DFT results

crystal  space group  method  volume of the conventional unit cell [Å³]  number of formula units Z
Mg5B6O14  #15  PBE0  967.0  4